Computed values

SrInSn$_{4}$ (Immm) / PET-OMAD-S (machine-learned potential) / cell volume (Z = 2) 337.7 Å³ / volume per atom 28.14 Å³
In2AuCl3 (P-3m1) / PBEsol / cell volume 157.0 Å³ / number of formula units Z 1